DFT results

Calculations on Ba$_{2}$CeCd$_{2}$As$_{4}$ in R$\bar{3}$m with r²SCAN yield a unit-cell volume (hexagonal axes) of 788.7 Å³ and a number of formula units Z of 3.